First-principles data

r²SCAN run on Ba2RhAuGe (#129) finished: width of the photon-energy range with hyperbolic dispersion = 0.00 eV, absorptive part ε2 of the interband dielectric function averaged from 800 to 2500 nm = 28